First-principles data

eta-Ti₃Cu₃O(111) / r2SCAN meta-GGA (remark: on the Ti side of (111), next to Ti) / r2SCAN E_act for H₂_ads dissociation 0.09 eV / energy of the H₂ dissociation transition state with the r2SCAN functional -0.29 eV